First-principles data

## YRhSb2 (P4/nmm)
r²SCAN results
unscreened plasma energy of the conduction electrons: 4.40 eV
minimum principal-axis bare plasma energy ħω_p,min: 2.99 eV
lowest bulk plasmon energy: 15.98 eV
plasmonic quality factor −ε1/ε2 at 633 nm: 0.60
solar absorptance αs (opaque): 37 %
light transmittance τv of a 10 nm layer: 36 %

## HfNi9Al2 (P4/mmm)
r²SCAN results
unscreened plasma energy of the conduction electrons: 2.86 eV
minimum principal-axis bare plasma energy ħω_p,min: 2.52 eV
lowest bulk plasmon energy: 17.99 eV
plasmonic quality factor −ε1/ε2 at 633 nm: 0.31
solar absorptance αs (opaque): 37 %
light transmittance τv of a 10 nm layer: 18 %

## RhPtGe4 (C2/c)
r²SCAN results
unscreened plasma energy of the conduction electrons: 3.82 eV
minimum principal-axis bare plasma energy ħω_p,min: 3.55 eV
lowest bulk plasmon energy: 18.66 eV
solar absorptance αs (opaque): 44 %
light transmittance τv of a 10 nm layer: 19 %
width of the energy range where the principal components of Re ε differ in sign: 0.00 eV

## ScZrRuZn (#99)
r²SCAN results
unscreened plasma energy of the conduction electrons: 4.03 eV
minimum principal-axis bare plasma energy ħω_p,min: 3.94 eV
lowest bulk plasmon energy: 13.75 eV
solar absorptance αs (opaque): 47 %
light transmittance τv of a 10 nm layer: 21 %
width of the energy range where the principal components of Re ε differ in sign: 0.00 eV

## La2NiCu3Sb4 (P-4m2)
r²SCAN results
unscreened plasma energy of the conduction electrons: 4.38 eV
minimum principal-axis bare plasma energy ħω_p,min: 1.74 eV
lowest bulk plasmon energy: 14.15 eV
plasmonic quality factor −ε1/ε2 at 633 nm: 0.10
solar absorptance αs (opaque): 43 %
light transmittance τv of a 10 nm layer: 26 %

## SrBi (#12)
r2SCAN+rVV10 results
unscreened plasma energy of the conduction electrons: 2.07 eV
minimum principal-axis bare plasma energy ħω_p,min: 1.18 eV
lowest bulk plasmon energy: 10.82 eV
solar absorptance αs (opaque): 64 %
light transmittance τv of a 10 nm layer: 32 %
width of the energy range where the principal components of Re ε differ in sign: 0.09 eV

## SrPt4Bi (#216)
r²SCAN results
unscreened plasma energy of the conduction electrons: 3.11 eV
lowest bulk plasmon energy: 12.63 eV
plasmonic quality factor −ε1/ε2 at 633 nm: 0.31
solar absorptance αs (opaque): 39 %
light transmittance τv of a 10 nm layer: 26 %
avg. Im ε_inter for λ from 800 to 2500 nm: 55

## RhPt2Zn4 (#139)
r²SCAN results
unscreened plasma energy of the conduction electrons: 5.45 eV
minimum principal-axis bare plasma energy ħω_p,min: 4.40 eV
lowest bulk plasmon energy: 12.35 eV
plasmonic quality factor −ε1/ε2 at 633 nm: 0.18
solar absorptance αs (opaque): 39 %
light transmittance τv of a 10 nm layer: 25 %

## Ba2SrIn2Bi4 (#12)
r2SCAN+rVV10 results
unscreened plasma energy of the conduction electrons: 2.89 eV
minimum principal-axis bare plasma energy ħω_p,min: 0.77 eV
lowest bulk plasmon energy: 10.83 eV
solar absorptance αs (opaque): 56 %
light transmittance τv of a 10 nm layer: 29 %
width of the energy range where the principal components of Re ε differ in sign: 0.35 eV

## Nb2Rh4Zn3 (#12)
r²SCAN results
unscreened plasma energy of the conduction electrons: 3.71 eV
minimum principal-axis bare plasma energy ħω_p,min: 2.65 eV
lowest bulk plasmon energy: 13.97 eV
solar absorptance αs (opaque): 42 %
light transmittance τv of a 10 nm layer: 16 %
width of the energy range where the principal components of Re ε differ in sign: 0.00 eV

## Y3CuS (#62)
r²SCAN results
unscreened plasma energy of the conduction electrons: 1.82 eV
minimum principal-axis bare plasma energy ħω_p,min: 0.94 eV
lowest bulk plasmon energy: 13.10 eV
plasmonic quality factor −ε1/ε2 at 633 nm: 0.26
solar absorptance αs (opaque): 49 %
light transmittance τv of a 10 nm layer: 42 %

## Y4CuS2 (#63)
r²SCAN results
unscreened plasma energy of the conduction electrons: 2.12 eV
minimum principal-axis bare plasma energy ħω_p,min: 1.60 eV
lowest bulk plasmon energy: 12.96 eV
plasmonic quality factor −ε1/ε2 at 633 nm: 0.02
solar absorptance αs (opaque): 52 %
light transmittance τv of a 10 nm layer: 47 %

## Ba2RhGa3 (#194)
r²SCAN results
unscreened plasma energy of the conduction electrons: 3.59 eV
minimum principal-axis bare plasma energy ħω_p,min: 3.47 eV
lowest bulk plasmon energy: 11.24 eV
plasmonic quality factor −ε1/ε2 at 633 nm: 0.13
solar absorptance αs (opaque): 45 %
light transmittance τv of a 10 nm layer: 37 %

## Y3Pd2Sn3 (#63)
r²SCAN results
unscreened plasma energy of the conduction electrons: 2.57 eV
minimum principal-axis bare plasma energy ħω_p,min: 1.89 eV
lowest bulk plasmon energy: 13.50 eV
solar absorptance αs (opaque): 49 %
light transmittance τv of a 10 nm layer: 30 %
width of the energy range where the principal components of Re ε differ in sign: 0.00 eV

## DyMo6S8 (R-3)
r²SCAN results
unscreened plasma energy of the conduction electrons: 1.48 eV
minimum principal-axis bare plasma energy ħω_p,min: 1.00 eV
lowest bulk plasmon energy: 21.70 eV
solar absorptance αs (opaque): 60 %
light transmittance τv of a 10 nm layer: 25 %
width of the energy range where the principal components of Re ε differ in sign: 0.00 eV

## MgGa3Sn (Pmmn)
r²SCAN results
unscreened plasma energy of the conduction electrons: 6.97 eV
minimum principal-axis bare plasma energy ħω_p,min: 6.74 eV
lowest bulk plasmon energy: 13.38 eV
plasmonic quality factor −ε1/ε2 at 633 nm: 0.94
solar absorptance αs (opaque): 19 %
light transmittance τv of a 10 nm layer: 10 %

## Hf2ZrP (#63)
r²SCAN results
unscreened plasma energy of the conduction electrons: 3.26 eV
minimum principal-axis bare plasma energy ħω_p,min: 2.33 eV
lowest bulk plasmon energy: 18.84 eV
solar absorptance αs (opaque): 46 %
light transmittance τv of a 10 nm layer: 23 %
width of the energy range where the principal components of Re ε differ in sign: 0.00 eV

## BiRh2Se2 (#11)
r²SCAN results
unscreened plasma energy of the conduction electrons: 3.03 eV
minimum principal-axis bare plasma energy ħω_p,min: 2.07 eV
lowest bulk plasmon energy: 18.97 eV
solar absorptance αs (opaque): 47 %
light transmittance τv of a 10 nm layer: 25 %
width of the energy range where the principal components of Re ε differ in sign: 0.00 eV

## Sc8Ge3BiTe4 (R-3m)
r²SCAN results
unscreened plasma energy of the conduction electrons: 2.62 eV
minimum principal-axis bare plasma energy ħω_p,min: 2.52 eV
lowest bulk plasmon energy: 0.59 eV
spectral width of the transmission window above the plasmon: 0.06 eV
solar absorptance αs (opaque): 57 %
light transmittance τv of a 10 nm layer: 36 %

## Y5As4S (#71)
r²SCAN results
unscreened plasma energy of the conduction electrons: 3.48 eV
minimum principal-axis bare plasma energy ħω_p,min: 3.31 eV
lowest bulk plasmon energy: 1.09 eV
spectral width of the transmission window above the plasmon: 0.38 eV
solar absorptance αs (opaque): 64 %
light transmittance τv of a 10 nm layer: 46 %

## Hf2TiP2 (#127)
r²SCAN results
unscreened plasma energy of the conduction electrons: 2.63 eV
minimum principal-axis bare plasma energy ħω_p,min: 2.50 eV
lowest bulk plasmon energy: 19.86 eV
solar absorptance αs (opaque): 44 %
light transmittance τv of a 10 nm layer: 29 %
width of the energy range where the principal components of Re ε differ in sign: 0.00 eV

## HfTi2C3 (#71)
r²SCAN results
unscreened plasma energy of the conduction electrons: 3.68 eV
lowest bulk plasmon energy: 16.58 eV
solar absorptance αs (opaque): 50 %
light transmittance τv of a 10 nm layer: 28 %
width of the energy range where the principal components of Re ε differ in sign: 0.00 eV
avg. Im ε_inter for λ from 800 to 2500 nm: 26

## La6ZnSi2 (#71)
r²SCAN results
unscreened plasma energy of the conduction electrons: 1.57 eV
minimum principal-axis bare plasma energy ħω_p,min: 1.17 eV
lowest bulk plasmon energy: 12.19 eV
plasmonic quality factor −ε1/ε2 at 633 nm: 0.16
solar absorptance αs (opaque): 40 %
light transmittance τv of a 10 nm layer: 23 %

## Hf2Ni3AgAl2 (#156)
r²SCAN results
unscreened plasma energy of the conduction electrons: 3.42 eV
minimum principal-axis bare plasma energy ħω_p,min: 1.32 eV
lowest bulk plasmon energy: 15.27 eV
solar absorptance αs (opaque): 49 %
light transmittance τv of a 10 nm layer: 28 %
width of the energy range where the principal components of Re ε differ in sign: 0.08 eV